First-principles data

HSE06 with spin–orbit coupling run on Zn2Ti3O8 [P4332], electrons finished: absolute Seebeck coefficient S(T = 900 K) at doping level N = 1e+18 cm⁻³ = -623 μV K⁻¹, absolute Seebeck coefficient S(T = 900 K) at doping level N = 1e+19 cm⁻³ = -426 μV K⁻¹, absolute Seebeck coefficient S(T = 900 K) at doping level N = 1e+20 cm⁻³ = -233 μV K⁻¹
r²SCAN with spin–orbit coupling run on AgIn3P2Te2 [#115], holes (remark: The undoped crystal's own electrons and holes change the coefficient by 10 μV/K or more up to 10¹⁹ per cm³ at 600 K and up to 10²⁰ at 900 K, and the second set's often at heavier doping and lower temperature too. Those values, of which some even have their sign reversed, hang on the gap, and on giving electrons and holes the same relaxation time. r2SCAN usually makes a gap too narrow. HSE06 gives these bands a gap of 0.60 eV) finished: absolute Seebeck coefficient S(T = 900 K) at doping level N = 1e+18 cm⁻³ = -96 μV K⁻¹, absolute Seebeck coefficient S(T = 900 K) at doping level N = 1e+19 cm⁻³ = 115 μV K⁻¹, absolute Seebeck coefficient S(T = 900 K) at doping level N = 1e+20 cm⁻³ = 314 μV K⁻¹, absolute Seebeck coefficient S(T = 900 K) at doping level N = 1e+21 cm⁻³ = 136 μV K⁻¹
HSE06 with spin–orbit coupling run on Cu2ZnIn2S5 [Cm], holes finished: absolute Seebeck coefficient S(T = 900 K) at doping level N = 1e+18 cm⁻³ = 637 μV K⁻¹, absolute Seebeck coefficient S(T = 900 K) at doping level N = 1e+19 cm⁻³ = 444 μV K⁻¹, absolute Seebeck coefficient S(T = 900 K) at doping level N = 1e+20 cm⁻³ = 251 μV K⁻¹, absolute Seebeck coefficient S(T = 900 K) at doping level N = 1e+21 cm⁻³ = 107 μV K⁻¹
r²SCAN with spin–orbit coupling run on AgGaTeSe [#24], electrons as charge carriers (remark: The undoped crystal's own electrons and holes change the coefficient by 10 μV/K or more up to 10¹⁸ per cm³ at 900 K, and the second set's often at heavier doping and lower temperature too. Those values hang on the gap, and on giving electrons and holes the same relaxation time. r2SCAN usually makes a gap too narrow. HSE06 gives these bands a gap of 1.18 eV) finished: absolute Seebeck coefficient S(T = 900 K) at doping level N = 1e+18 cm⁻³ = -336 μV K⁻¹, absolute Seebeck coefficient S(T = 900 K) at doping level N = 1e+19 cm⁻³ = -173 μV K⁻¹, absolute Seebeck coefficient S(T = 900 K) at doping level N = 1e+20 cm⁻³ = -77 μV K⁻¹
r²SCAN with spin–orbit coupling run on SrCeO3 [Pnma], holes finished: absolute Seebeck coefficient S(T = 900 K) at doping level N = 1e+18 cm⁻³ = 832 μV K⁻¹, absolute Seebeck coefficient S(T = 900 K) at doping level N = 1e+19 cm⁻³ = 634 μV K⁻¹, absolute Seebeck coefficient S(T = 900 K) at doping level N = 1e+20 cm⁻³ = 436 μV K⁻¹, absolute Seebeck coefficient S(T = 900 K) at doping level N = 1e+21 cm⁻³ = 242 μV K⁻¹
r²SCAN with spin–orbit coupling run on Mg3Ga2S6 [#146], holes finished: absolute Seebeck coefficient S(T = 900 K) at doping level N = 1e+18 cm⁻³ = 748 μV K⁻¹, absolute Seebeck coefficient S(T = 900 K) at doping level N = 1e+19 cm⁻³ = 550 μV K⁻¹, absolute Seebeck coefficient S(T = 900 K) at doping level N = 1e+20 cm⁻³ = 351 μV K⁻¹, absolute Seebeck coefficient S(T = 900 K) at doping level N = 1e+21 cm⁻³ = 150 μV K⁻¹
HSE06 with spin–orbit coupling run on Ba3Hf2O7 [#139], holes finished: absolute Seebeck coefficient S(T = 900 K) at doping level N = 1e+18 cm⁻³ = 862 μV K⁻¹, absolute Seebeck coefficient S(T = 900 K) at doping level N = 1e+19 cm⁻³ = 664 μV K⁻¹, absolute Seebeck coefficient S(T = 900 K) at doping level N = 1e+20 cm⁻³ = 466 μV K⁻¹, absolute Seebeck coefficient S(T = 900 K) at doping level N = 1e+21 cm⁻³ = 268 μV K⁻¹
r²SCAN with spin–orbit coupling run on B-type scandium oxide, holes finished: absolute Seebeck coefficient S(T = 900 K) at doping level N = 1e+18 cm⁻³ = 806 μV K⁻¹, absolute Seebeck coefficient S(T = 900 K) at doping level N = 1e+19 cm⁻³ = 608 μV K⁻¹, absolute Seebeck coefficient S(T = 900 K) at doping level N = 1e+20 cm⁻³ = 411 μV K⁻¹, absolute Seebeck coefficient S(T = 900 K) at doping level N = 1e+21 cm⁻³ = 227 μV K⁻¹
r²SCAN with spin–orbit coupling run on ideal β-cristobalite silica, electrons as charge carriers finished: absolute Seebeck coefficient S(T = 900 K) at doping level N = 1e+18 cm⁻³ = -572 μV K⁻¹, absolute Seebeck coefficient S(T = 900 K) at doping level N = 1e+19 cm⁻³ = -375 μV K⁻¹, absolute Seebeck coefficient S(T = 900 K) at doping level N = 1e+20 cm⁻³ = -187 μV K⁻¹
HSE06 with spin–orbit coupling run on AgOCN (silver cyanate) [#11], electrons as charge carriers finished: absolute Seebeck coefficient S(T = 900 K) at doping level N = 1e+18 cm⁻³ = -759 μV K⁻¹, absolute Seebeck coefficient S(T = 900 K) at doping level N = 1e+19 cm⁻³ = -561 μV K⁻¹, absolute Seebeck coefficient S(T = 900 K) at doping level N = 1e+20 cm⁻³ = -365 μV K⁻¹, absolute Seebeck coefficient S(T = 900 K) at doping level N = 1e+21 cm⁻³ = -183 μV K⁻¹
HSE06 with spin–orbit coupling run on La2O2(SO4) (lanthanum oxysulfate) [#15], holes finished: absolute Seebeck coefficient S(T = 900 K) at doping level N = 1e+18 cm⁻³ = 842 μV K⁻¹, absolute Seebeck coefficient S(T = 900 K) at doping level N = 1e+19 cm⁻³ = 644 μV K⁻¹, absolute Seebeck coefficient S(T = 900 K) at doping level N = 1e+20 cm⁻³ = 445 μV K⁻¹, absolute Seebeck coefficient S(T = 900 K) at doping level N = 1e+21 cm⁻³ = 245 μV K⁻¹
HSE06 with spin–orbit coupling run on Sr3Zn2P4 [#12], holes finished: absolute Seebeck coefficient S(T = 900 K) at doping level N = 1e+18 cm⁻³ = 13 μV K⁻¹, absolute Seebeck coefficient S(T = 900 K) at doping level N = 1e+19 cm⁻³ = 80 μV K⁻¹, absolute Seebeck coefficient S(T = 900 K) at doping level N = 1e+20 cm⁻³ = 168 μV K⁻¹, absolute Seebeck coefficient S(T = 900 K) at doping level N = 1e+21 cm⁻³ = 41 μV K⁻¹
HSE06 with spin–orbit coupling run on CaMg2Ga2N4 [Cm], holes finished: absolute Seebeck coefficient S(T = 900 K) at doping level N = 1e+18 cm⁻³ = 840 μV K⁻¹, absolute Seebeck coefficient S(T = 900 K) at doping level N = 1e+19 cm⁻³ = 642 μV K⁻¹, absolute Seebeck coefficient S(T = 900 K) at doping level N = 1e+20 cm⁻³ = 444 μV K⁻¹, absolute Seebeck coefficient S(T = 900 K) at doping level N = 1e+21 cm⁻³ = 248 μV K⁻¹
HSE06 with spin–orbit coupling run on YCuSnSe2S [#63], electrons as charge carriers finished: absolute Seebeck coefficient S(T = 900 K) at doping level N = 1e+18 cm⁻³ = -747 μV K⁻¹, absolute Seebeck coefficient S(T = 900 K) at doping level N = 1e+19 cm⁻³ = -549 μV K⁻¹, absolute Seebeck coefficient S(T = 900 K) at doping level N = 1e+20 cm⁻³ = -351 μV K⁻¹, absolute Seebeck coefficient S(T = 900 K) at doping level N = 1e+21 cm⁻³ = -158 μV K⁻¹
r²SCAN with spin–orbit coupling run on CaTiO3 [Cmcm], electrons finished: absolute Seebeck coefficient S(T = 900 K) at doping level N = 1e+18 cm⁻³ = -758 μV K⁻¹, absolute Seebeck coefficient S(T = 900 K) at doping level N = 1e+19 cm⁻³ = -559 μV K⁻¹, absolute Seebeck coefficient S(T = 900 K) at doping level N = 1e+20 cm⁻³ = -363 μV K⁻¹, absolute Seebeck coefficient S(T = 900 K) at doping level N = 1e+21 cm⁻³ = -180 μV K⁻¹
HSE06 with spin–orbit coupling run on TiGe2O6 [#15], electrons as charge carriers finished: absolute Seebeck coefficient S(T = 900 K) at doping level N = 1e+18 cm⁻³ = -805 μV K⁻¹, absolute Seebeck coefficient S(T = 900 K) at doping level N = 1e+19 cm⁻³ = -606 μV K⁻¹, absolute Seebeck coefficient S(T = 900 K) at doping level N = 1e+20 cm⁻³ = -409 μV K⁻¹, absolute Seebeck coefficient S(T = 900 K) at doping level N = 1e+21 cm⁻³ = -217 μV K⁻¹
hybrid DFT (HSE06) run on Li3SmBi2 [#164], holes finished: absolute Seebeck coefficient S(T = 900 K) at doping level N = 1e+18 cm⁻³ = -4 μV K⁻¹, absolute Seebeck coefficient S(T = 900 K) at doping level N = 1e+19 cm⁻³ = 9 μV K⁻¹, absolute Seebeck coefficient S(T = 900 K) at doping level N = 1e+20 cm⁻³ = 86 μV K⁻¹
r²SCAN with spin–orbit coupling run on Hg4ZnTe5 [#160], electrons as charge carriers (remark: The undoped crystal's own electrons and holes change the coefficient by 10 μV/K or more up to 10¹⁸ per cm³ at 300 K, up to 10¹⁹ at 600 K and up to 10¹⁹ at 900 K, and the second set's often at heavier doping and lower temperature too. Those values hang on the overlap, and on giving electrons and holes the same relaxation time. r2SCAN can close a real gap) finished: absolute Seebeck coefficient S(T = 900 K) at doping level N = 1e+18 cm⁻³ = -65 μV K⁻¹, absolute Seebeck coefficient S(T = 900 K) at doping level N = 1e+19 cm⁻³ = -88 μV K⁻¹, absolute Seebeck coefficient S(T = 900 K) at doping level N = 1e+20 cm⁻³ = -65 μV K⁻¹
r²SCAN with spin–orbit coupling run on two-layer pseudowollastonite (calcium metasilicate) [#15], electrons as charge carriers finished: absolute Seebeck coefficient S(T = 900 K) at doping level N = 1e+18 cm⁻³ = -544 μV K⁻¹, absolute Seebeck coefficient S(T = 900 K) at doping level N = 1e+19 cm⁻³ = -347 μV K⁻¹, absolute Seebeck coefficient S(T = 900 K) at doping level N = 1e+20 cm⁻³ = -164 μV K⁻¹
r²SCAN with spin–orbit coupling run on tetradymite-type Sb2Te2Se, electrons as charge carriers (remark: The undoped crystal's own electrons and holes change the coefficient by 10 μV/K or more up to 10¹⁸ per cm³ at 300 K, up to 10¹⁹ at 600 K and up to 10¹⁹ at 900 K, and the second set's often at heavier doping and lower temperature too. Those values, of which some even have their sign reversed, hang on the gap, and on giving electrons and holes the same relaxation time. r2SCAN usually makes a gap too narrow. HSE06 gives these bands a gap of 0.03 eV) finished: absolute Seebeck coefficient S(T = 900 K) at doping level N = 1e+19 cm⁻³ = -103 μV K⁻¹, absolute Seebeck coefficient S(T = 900 K) at doping level N = 1e+20 cm⁻³ = -170 μV K⁻¹
r²SCAN with spin–orbit coupling run on AgCd2AlO4 [#121], holes (remark: The undoped crystal's own electrons and holes change the coefficient by 10 μV/K or more up to 10¹⁸ per cm³ at 300 K, up to 10²⁰ at 600 K and up to 10²⁰ at 900 K, and the second set's often at heavier doping and lower temperature too. Those values, of which some even have their sign reversed, hang on the gap, and on giving electrons and holes the same relaxation time. r2SCAN usually makes a gap too narrow. HSE06 gives these bands a gap of 1.34 eV) finished: absolute Seebeck coefficient S(T = 900 K) at doping level N = 1e+18 cm⁻³ = -122 μV K⁻¹, absolute Seebeck coefficient S(T = 900 K) at doping level N = 1e+19 cm⁻³ = -113 μV K⁻¹, absolute Seebeck coefficient S(T = 900 K) at doping level N = 1e+20 cm⁻³ = 71 μV K⁻¹, absolute Seebeck coefficient S(T = 900 K) at doping level N = 1e+21 cm⁻³ = 219 μV K⁻¹
HSE06 with spin–orbit coupling run on Rh2MoO6 [P42/mnm], electrons finished: absolute Seebeck coefficient S(T = 900 K) at doping level N = 1e+18 cm⁻³ = -213 μV K⁻¹, absolute Seebeck coefficient S(T = 900 K) at doping level N = 1e+19 cm⁻³ = -308 μV K⁻¹, absolute Seebeck coefficient S(T = 900 K) at doping level N = 1e+20 cm⁻³ = -249 μV K⁻¹, absolute Seebeck coefficient S(T = 900 K) at doping level N = 1e+21 cm⁻³ = -138 μV K⁻¹
HSE06 with spin–orbit coupling run on BaMg2Si2 [#139], electrons as charge carriers finished: absolute Seebeck coefficient S(T = 900 K) at doping level N = 1e+18 cm⁻³ = 4 μV K⁻¹, absolute Seebeck coefficient S(T = 900 K) at doping level N = 1e+19 cm⁻³ = 4 μV K⁻¹, absolute Seebeck coefficient S(T = 900 K) at doping level N = 1e+20 cm⁻³ = -1 μV K⁻¹, absolute Seebeck coefficient S(T = 900 K) at doping level N = 1e+21 cm⁻³ = -53 μV K⁻¹
r²SCAN with spin–orbit coupling run on SiP (silicon phosphide) [#166], holes (remark: The undoped crystal's own electrons and holes change the coefficient by 10 μV/K or more up to 10¹⁸ per cm³ at 600 K and up to 10¹⁹ at 900 K, and the second set's often at heavier doping and lower temperature too. Those values hang on the gap, and on giving electrons and holes the same relaxation time. r2SCAN usually makes a gap too narrow. HSE06 gives these bands a gap of 1.09 eV) finished: absolute Seebeck coefficient S(T = 900 K) at doping level N = 1e+18 cm⁻³ = 73 μV K⁻¹, absolute Seebeck coefficient S(T = 900 K) at doping level N = 1e+19 cm⁻³ = 350 μV K⁻¹, absolute Seebeck coefficient S(T = 900 K) at doping level N = 1e+20 cm⁻³ = 190 μV K⁻¹